Calculated properties

LiH2N (C2/c), sheet, 3 layers by MVS => surface ionisation energy 4.60 eV
Y2TiNi4Ge3 (P-4m2) by r²SCAN => Y 4d PDOS per atom integrated over occupied states 2.2, E_F-referenced center of mass of the occupied Y 4d partial DOS -2.52 eV, Ti 3d PDOS per atom integrated over occupied states 2.9, E_F-referenced center of mass of the occupied Ti 3d partial DOS -1.95 eV, Ni 3d PDOS per atom integrated over occupied states 8.8, E_F-referenced center of mass of the occupied Ni 3d partial DOS -2.31 eV
orthorhombic Ru5Sc6 (Immm, No. 71) by r²SCAN => Im ε_inter at ħω = 0.5 eV 78, Im ε_inter at ħω = 0.75 eV 36, Im ε_inter at ħω = 1 eV 33, Im ε_inter at ħω = 1.25 eV 25, Im ε_inter at ħω = 1.5 eV 17, Im ε_inter at ħω = 2 eV 13
Ca3SeO6 (P21/c) by r²SCAN => average partial charge on calcium by Bader partitioning 1.59 e, average partial charge on selenium by Bader partitioning 2.93 e, average partial charge on oxygen by Bader partitioning -1.29 e